Calculated properties

Calculations on Tl6TeO6 [R-3] with DFT-r2SCAN yield a mean phonon frequency (Tl) of 56 cm-1, a mean phonon frequency (Te) of 231 cm-1 and a mean phonon frequency (O) of 361 cm-1.
Calculations on Lu$_2$C$_3$N$_6$ [R-3c] with DFT-r2SCAN yield a mean phonon frequency (Lu) of 125 cm-1, a mean phonon frequency (C) of 870 cm-1 and a mean phonon frequency (N) of 588 cm-1.
With r2SCAN+U, we obtain for Fe$_5$O$_8$ [C2/m] a mean phonon frequency (Fe) of 254 cm-1 and a mean phonon frequency (O) of 433 cm-1.
Calculations on La3AsO3 [C2/m] with DFT-r2SCAN yield a mean phonon frequency (La) of 126 cm-1, a mean phonon frequency (As) of 118 cm-1 and a mean phonon frequency (O) of 333 cm-1.
Calculations on Ga$_2$CaAs$_2$ [P6$_3$/mmc] with DFT-r2SCAN yield a mean phonon frequency of 162 cm-1, a Debye temperature of the mean phonon frequency of 312 K, a widest phonon gap of 22 cm-1, a zero point energy of 30.2 meV/atom and an isochoric specific heat at 298 K of 0.357 J/(g K).
Calculations on GaTlI$_4$ [P2$_1$/c] with r2SCAN+rVV10 yield a mean phonon frequency (Tl) of 36 cm-1, a mean phonon frequency (Ga) of 172 cm-1 and a mean phonon frequency (I) of 73 cm-1.
With DFT-r2SCAN, we obtain for Hf$_3$Ge$_2$ [P4/mbm] a mean phonon frequency (Hf) of 121 cm-1 and a mean phonon frequency (Ge) of 195 cm-1.
With r2SCAN+U, we obtain for V$_3$ZnO$_7$ [P-1] a mean phonon frequency (Zn) of 176 cm-1, a mean phonon frequency (V) of 275 cm-1 and a mean phonon frequency (O) of 458 cm-1.
With r2SCAN+U, we obtain for Ta$_2$NiMg$_2$O$_8$ [C2/c] a mean phonon frequency (Mg) of 338 cm-1, a mean phonon frequency (Ni) of 210 cm-1, a mean phonon frequency (Ta) of 182 cm-1 and a mean phonon frequency (O) of 470 cm-1.
Calculations on NbGd$_3$O$_7$ [P-1] with DFT-r2SCAN yield a mean phonon frequency (Gd) of 134 cm-1, a mean phonon frequency (Nb) of 240 cm-1 and a mean phonon frequency (O) of 403 cm-1.
With r2SCAN+rVV10, we obtain for MgAsS3 [C2/m] a mean phonon frequency (Mg) of 221 cm-1, a mean phonon frequency (As) of 231 cm-1 and a mean phonon frequency (S) of 238 cm-1.
With DFT-r2SCAN, we obtain for Tb2Te4O11 [C2/c] a mean phonon frequency (Tb) of 135 cm-1, a mean phonon frequency (Te) of 185 cm-1 and a mean phonon frequency (O) of 414 cm-1.
With r2SCAN+rVV10, we obtain for Cs2MgCl4 [Pnma] a mean phonon frequency (Cs) of 52 cm-1, a mean phonon frequency (Mg) of 296 cm-1 and a mean phonon frequency (Cl) of 132 cm-1.
With DFT-r2SCAN, we obtain for Cr$_4$FeAgSe$_8$ [F-43m] a mean phonon frequency of 170 cm-1, a Debye temperature of the mean phonon frequency of 326 K, a widest phonon gap of 22 cm-1, a zero point energy of 31.6 meV/atom and an isochoric specific heat at 298 K of 0.327 J/(g K).
Calculations on MnCoSeO$_6$ [C2/c] with r2SCAN+U yield a mean phonon frequency of 439 cm-1, a Debye temperature of the mean phonon frequency of 842 K, a zero point energy of 81.6 meV/atom and an isochoric specific heat at 298 K of 0.534 J/(g K).
Calculations on MnCuTeO$_6$ [P4$_2$nm] with r2SCAN+U yield a mean phonon frequency of 381 cm-1, a Debye temperature of the mean phonon frequency of 730 K, a widest phonon gap of 27 cm-1, a zero point energy of 70.8 meV/atom and an isochoric specific heat at 298 K of 0.489 J/(g K).